tetragonal AgCd2InSe4 (No. 121)
functional: the study of doping limits (r2SCAN, against HSE06's band edges)
n-type doping limit below the conduction-band bottom: -0.30 eV
p-type doping limit above the valence-band top: 0.46 eV

monoclinic Ti3SnO8 (No. 3)
functional: the study of doping limits (r2SCAN, against HSE06's band edges)
n-type doping limit below the conduction-band bottom: 0.06 eV
p-type doping limit above the valence-band top: 1.78 eV
lower doping limit: 0.06 eV

orthorhombic In2TiO5 (No. 62)
functional: the study of doping limits (r2SCAN, against HSE06's band edges)
n-type doping limit below the conduction-band bottom: -0.68 eV
p-type doping limit above the valence-band top: 1.66 eV